Computed values

C8H18N2O12Se2V2 (P-1) / r2SCAN+U+rVV10 / distance between the nearest nitrogen and hydrogen atoms: 1.05 Å / distance between the nearest hydrogen and carbon atoms: 1.09 Å / distance between the nearest carbon and oxygen atoms: 1.25 Å / distance between the nearest vanadium and oxygen atoms: 1.61 Å / distance between the nearest hydrogen and oxygen atoms: 1.65 Å / distance between the nearest oxygen and selenium atoms: 1.69 Å
Hg2BaF8 (I422) / DFT (r2SCAN) / distance between the nearest mercury and fluorine atoms: 2.05 Å / distance between the nearest barium and fluorine atoms: 2.67 Å